Calculated properties

compound & space group & system & method & computed electronic band gap [eV] \\
\hline
RbAgCaCl$_4$ (rubidium silver calcium chloride) & P2$_1$/m & - & HSE06 hybrid DFT & 4.89 \\
Mg4Te3Se & Pm-3m & - & HSE06 hybrid DFT & 1.07 \\
RbKAuP & P21/m & - & BEEF-vdW & 1.09 \\
intermetallic V$_3$Fe$_2$Al$_2$ & R$\bar{3}$m & - & r2SCAN meta-GGA & 0.00 \\
CuMnInTe$_3$ (copper manganese indium telluride) & Cm & - & HSE06 hybrid DFT & 1.56 \\
normal spinel Mg2TiO4 & Fd-3m & - & PBEsol+DMFT & 5.62 \\
Na12Nb4O15(O2) & P1 & - & TASK & 4.11 \\
AuSn$_4$InSb$_4$ (gold tin indium antimonide) & P2 & external pressure of 4.5 GPa & HSE06 hybrid DFT & 0.00 \\